{"formula": "SrVF₆", "sg": "R3̄m", "xc": "DFT (r2SCAN)", "lowest optical phonon frequency at Γ (imaginary shown as negative) [cm⁻¹]": -638.5}
{"formula": "CdI2-type TiCl2", "sg": "P-3m1", "xc": "r2SCAN+U+rVV10", "remark": "without LO-TO splitting", "ω_max(Γ) [cm⁻¹]": 283}
{"formula": "La2SiN3", "sg": "Cmce", "xc": "DFT (r2SCAN)", "absorptive part of the interband relative permittivity at 0.5 eV": 15, "absorptive part of the interband relative permittivity at 0.75 eV": 20, "absorptive part of the interband relative permittivity at 1 eV": 4.1, "absorptive part of the interband relative permittivity at 1.25 eV": 4.7, "absorptive part of the interband relative permittivity at 1.5 eV": 3.1, "absorptive part of the interband relative permittivity at 2 eV": 1.5}
{"formula": "CaSnTeO₆", "sg": "P3̄1c", "xc": "DFT (r2SCAN)", "ab-plane hole mass [m₀]": 8.3, "hole effective mass along the c axis [m₀]": 2.9}
{"formula": "Tl2NiMnO6", "sg": "R3", "case": "(0001) surface", "xc": "r2SCAN+U", "specific surface energy [J m-2]": 0.81}
{"formula": "chalcopyrite AGSe", "case": "Ag interstitial (Agᵢ), in the growth that favours it most", "xc": "r2SCAN with HSE06 band edges", "formation energy with the Fermi level at midgap [eV]": 1.04}
{"formula": "MgPd₉Ga₂", "sg": "P4/mmm", "xc": "DFT (r2SCAN)", "optical dielectric constant (real part, 633 nm)": -2.4, "imaginary relative permittivity (2nk) at 633 nm": 27}
{"formula": "CsKRb₂Li₄Te₄", "sg": "I4mm", "case": "+1.5% biaxial strain in the (001) plane, other dimensions held", "xc": "PET-OMat-S (machine-learned potential)", "E(ε) − E(0) [meV per atom]": 1.887, "average in-plane normal stress (+ tensile, − compressive) [GPa]": 0.593}